DFT results

crystal & space group & case & functional & remark & result \\
\hline
Sr$_{2}$AlO$_{3}$Cl & P4/nmm & - & DFT-r2SCAN & - & conduction-band effective mass parallel to the ab plane 0.48 m_0; conduction-band effective mass along c 1.4 m_0 \\
CaMo$_{6}$Te$_{8}$ & R$\bar{3}$ & - & r²SCAN+rVV10 & - & ω$_{p}$ (maximum over directions) 1.25 eV; plasma frequency spread Δω$_{p}$ (max − min) 0.45 eV \\
hungchaoite (MgB$_{4}$O$_{5}$(OH)$_{4}$·7H$_{2}$O) & - & - & r²SCAN+rVV10 shifted to the HSE06 gap & - & refractive index at 589 nm for light polarized at 30° to b 1.46; index of refraction at 589 nm for light polarized 27° from the c-axis 1.49; refractive index at 589 nm for light polarized at 40° to a 1.50 \\
CaZn(CO$_{3}$)$_{2}$ & R$\bar{3}$ & calcium-site neodymium ($\mathrm{Nd_{Ca}}$) & DFT-HSE06 & 4f levels left out & (1+/1-) defect level above the top of the valence band 5.24 eV; (1+/1-) defect level below the bottom of the conduction band 0.94 eV \\
Ag$_{2}$CdSnS$_{4}$ & I$\bar{4}$2m & free holes & HSE06 + spin-orbit coupling & - & Seebeck coefficient (1e+18 cm⁻³ doping, 900 K) 732 uV/K; Seebeck coefficient (1e+19 cm⁻³ doping, 900 K) 535 uV/K; Seebeck coefficient (1e+20 cm⁻³ doping, 900 K) 340 uV/K; Seebeck coefficient (1e+21 cm⁻³ doping, 900 K) 168 uV/K \\
Y3NiGa3Sn2 & P-62m & - & DFT-r2SCAN & - & small-sphere absorption in water over the 400–700 nm range 11 μm²/μm³; small-sphere absorption in water over the 700–1350 nm range 4.7 μm²/μm³ \\
amorphous HfAl2O5 & - & Ba on Al's site & DFT-HSE06 & this method missed its lab check; a learned potential made the glass & site-to-site standard deviation of the vertical transition level (0 → -1) relative to the valence band maximum 0.35 eV \\
MnCo$_{2}$PdNi$_{4}$ & Pmmm & - & DFT (LDA) & - & mean density of states in a window of roughly ±0.2 eV centred on E$_{F}$ 1.641 states/eV per atom; spin polarization P close to the Fermi level -14.22 %; largest on-site spin moment 1.759 μB \\
EuSnI$_{4}$ & C2/m & - & r²SCAN+rVV10 & - & in-plane hole effective mass 17 m_0; density-of-states mass m$_{d}$* for holes 13 m_0; effective density of states in the valence band at 300 K 1.2e+21 per cm³; valence-band separation E$_{v1}$ − E$_{v2}$ within the VBM spin channel 0.00 eV; depth of the opposite-spin valence-band top below the VBM 1.82 eV \\
tetragonal ZnF$_{2}$ & - & fluorine self-interstitial ($\mathrm{F_{i}}$), at the allowed chemical potentials that minimize its formation energy & r²SCAN with HSE06 band edges & - & formation energy for E$_{F}$ in the middle of the band gap 1.05 eV \\
Ca$_{6}$Pt$_{5}$ & Immm & - & DFT-r2SCAN & - & Pt 5d orbital occupancy per atom 9.5; normalized first moment of the occupied Pt 5d projected density of states about E$_{F}$ -2.71 eV \\
CaC$_{2}$O$_{4}$ & C2/m & - & DFT-r2SCAN & - & C 2p orbital occupancy per atom 1.8; VBM-referenced center of mass of the occupied C 2p partial DOS -6.27 eV; O 2p orbital occupancy per atom 4.8; VBM-referenced center of mass of the occupied O 2p partial DOS -3.25 eV \\